According to r2SCAN meta-GGA, monoclinic SnPd8Mn2 [C2/m] has a total DOS at the Fermi energy calculated with SOC of 0.34 per eV per atom.
At the r2SCAN meta-GGA level, Mg6PtAg3 [P21/m] shows a total DOS at the Fermi energy calculated with SOC of 0.28 per eV per atom.
At the r2SCAN meta-GGA level, tetragonal AlPd6Te [P4/mmm] shows a total DOS at the Fermi energy calculated with SOC of 0.45 per eV per atom.
According to r2SCAN meta-GGA, orthorhombic Al4PtSc [Cmcm] has a total DOS at the Fermi energy calculated with SOC of 0.29 per eV per atom and a SOC-corrected cohesive energy of 4.63 eV/atom.